Computed values

Crystal; Symmetry; Functional; Calculated VBM–CBM gap [eV]
Ca8AuSb5; I-4; HSE06 hybrid DFT; 1.08
ordered Ba0.5Sr0.5Y2O4; F-43m; DD-PBE0; 6.02